Computed values

| Formula | Space group | System | Functional | Remark | Energy of substitution [eV] |
|---|---|---|---|---|---|
| monoclinic AgC<sub>4</sub>N<sub>3</sub> | Cm, no. 8 | selenium dopant on a carbon site (Se<sub>C</sub>) (site 3 of 3), 1 of 16 replaced | MACE-MPA-0+D3(BJ) (machine-learned potential) | - | 1.96 |
| cubic V<sub>4</sub>AlSe<sub>8</sub> | F-43m, no. 216 | titanium dopant on a vanadium site (Ti<sub>V</sub>), 1 of 8 replaced | r2SCAN | doubtful: the reference from which the result counts may be unsound | -1.66 |
| IrIn3 | P42/mnm | Ag substituting for In (8-fold site), 1 in 24 | r2SCAN+SOC | doubtful: it includes the strain energy of another functional's geometry | 0.00 |
| orthorhombic TaFeAs | Pnma, no. 62 | molybdenum dopant on a tantalum site (Mo<sub>Ta</sub>), 1 of 8 replaced | N12 | doubtful: it includes the strain energy of another functional's geometry | 0.72 |
| Hg2ZnS2Se | Cm | Te substituting for S (site 4 of 4), 1 in 12 | LDA | doubtful: it includes the strain energy of another functional's geometry | 0.75 |
| Sr2CoReO6 | P2_1/c, No. 14 | Cl on the O site (site 1 of 3), sublattice concentration 1/24 | r2SCAN+rVV10 | not the ground state; doubtful: it includes the strain energy of another functional's geometry | 2.86 |
| orthorhombic CaLaCuSSe<sub>2</sub> | Cmcm, no. 63 | scandium dopant on a calcium site (Sc<sub>Ca</sub>), 1 of 6 replaced | PET-MAD-S 1.6 (machine-learned potential) | - | 1.28 |
| damiaoite (PtIn<sub>2</sub>) | - | manganese dopant on a platinum site (Mn<sub>Pt</sub>), 1 of 8 replaced | r2SCAN | - | 2.20 |
| La2Ni3Ga2 | P21/m | In substituting for Ga, 1 in 8 | LDA | doubtful: it includes the strain energy of another functional's geometry | 0.52 |
| orthorhombic Mo<sub>3</sub>Rh<sub>5</sub> | Amm2, no. 38 | tantalum dopant on a molybdenum site (Ta<sub>Mo</sub>) (site 3 of 3), 1 of 12 replaced | r2SCAN+rVV10 | - | -0.87 |
| tetragonal MgRh<sub>2</sub>Pt | P4/mmm, no. 123 | copper dopant on a rhodium site (Cu<sub>Rh</sub>), 1 of 16 replaced | PET-OMat-S (machine-learned potential) | - | -0.05 |
| 2H delafossite YCuO<sub>2</sub> | - | cobalt dopant on a copper site (Co<sub>Cu</sub>), 1 of 8 replaced | MS1 | doubtful: it includes the strain energy of another functional's geometry | 0.44 |
| orthorhombic Y<sub>4</sub>CoCu<sub>3</sub> | Pmm2, no. 25 | manganese dopant on a cobalt site (Mn<sub>Co</sub>), 1 of 4 replaced | PBEsol | - | 1.10 |
| monoclinic Zn<sub>3</sub>Mo<sub>2</sub>O<sub>9</sub> | P2<sub>1</sub>/m, no. 11 | cadmium dopant on a molybdenum site (Cd<sub>Mo</sub>) (site 2 of 2), 1 of 4 replaced | HSE06 | doubtful: it includes the strain energy of another functional's geometry | 11.92 |
| hexagonal Ba<sub>2</sub>AgAuSb<sub>2</sub> | P-6m2, no. 187 | tin dopant on an antimony site (Sn<sub>Sb</sub>) (next to 3 Ag), 1 of 8 replaced | optB88-vdW | - | 1.01 |
| YScN2 | P2/m | C substituting for N (site 2 of 4), 1 in 12 | r2SCAN | - | 4.00 |